Simulation summary

Zn0.53Sn0.47Ox glass | r²SCAN+rVV10 (remark: a learned potential made the glass) | mass density 6.23 g/cm3
hexagonal Ni2Sn in P6_3/mmc, no. 194 | HSE06 | calculated band gap 0.00 eV
TaNbC in C2/m | r²SCAN | free-carrier plasma frequency 3.40 eV | √⟨v_F²⟩ 5.21 ×10⁵ m/s | electrical resistivity times electron MFP 24.2 ×10⁻¹⁶ Ω m² | ωp,min 3.25 eV | plasma frequency along the direction where it is highest 3.58 eV | product of resistivity and electron mean free path along the most favourable axis 22.0 ×10⁻¹⁶ Ω m²
orthorhombic Sr2Pd3As3 in Immm, no. 71 | r²SCAN | absorption cross section per particle volume (C_abs/V) for a small sphere immersed in water, 400 to 700 nm 19 μm²/μm³ | absorption cross section per particle volume (C_abs/V) for a small sphere immersed in water, 700 to 1350 nm 9.2 μm²/μm³
rhombohedral Bi2MnGeS6 in R3, no. 146 | HSE06 | calculated band gap 1.21 eV
BaSi2O5 in Pnma | r²SCAN | Ba a-axis RMS displacement at 298 K 0.085 Å | root-mean-square displacement of barium atoms along b at 298 K 0.091 Å | r.m.s. amplitude of thermal vibration of Ba along the c-axis at T = 298 K 0.104 Å | Si a-axis RMS displacement at 298 K 0.078 Å | root-mean-square displacement of silicon atoms along b at 298 K 0.073 Å | r.m.s. amplitude of thermal vibration of Si along the c-axis at T = 298 K 0.082 Å
Hf3CoSi3 in C2/m, Al substituting for Si (next to 3 Co, 5 Hf and 1 Si), 1 in 18 | vdW-DF2 | near-Fermi-level density of states (DOS, window half-width ≈ 0.4 eV) 0.522 states/eV per atom
monoclinic Na2ZnS2 in P2_1/c, no. 14 | r²SCAN | average Bader charge of Na 0.86 e | average Bader charge of Zn 0.89 e | average Bader charge of S -1.30 e